{"formula": "rhombohedral MgB₉N", "sg": "R3̄m", "case": "P at the N position (P_N)", "xc": "the study of a defect (r²SCAN, against HSE06's band edges)", "defect formation enthalpy at mid-gap EF under the growth conditions most favourable to the defect [eV]": 1.74, "mid-gap defect formation energy minimised over sites and allowed chemical potentials [eV]": 1.74}
{"formula": "3R-indium(II) selenide", "case": "H interstitial (Hᵢ)", "xc": "the study of a defect (r²SCAN+rVV10, against HSE06's band edges)", "defect formation enthalpy at mid-gap EF under the growth conditions most favourable to the defect [eV]": 1.78}
{"formula": "orthorhombic magnesium metasilicate", "sg": "Pbcn", "case": "vacancy on the Mg sublattice (V_Mg)", "xc": "the study of a defect (r²SCAN, against HSE06's band edges, with one trapped carrier's self-interaction removed)", "defect formation enthalpy at mid-gap EF under the growth conditions most favourable to the defect [eV]": 1.30}
{"formula": "tetragonal Ag₃Hg₂In₃Te₈", "sg": "P4̄", "case": "H interstitial (Hᵢ)", "xc": "the study of a defect (r²SCAN+rVV10, against HSE06's band edges)", "defect formation enthalpy at mid-gap EF under the growth conditions most favourable to the defect [eV]": 1.47}
{"formula": "triclinic AgCu₃In₄Te₈", "sg": "P1", "case": "Br interstitial (Brᵢ)", "xc": "the study of a defect (r²SCAN+rVV10, against HSE06's band edges)", "defect formation enthalpy at mid-gap EF under the growth conditions most favourable to the defect [eV]": 2.40, "formation energy of the interstitial with the Fermi level at midgap, referenced to the pure element [eV]": 1.32}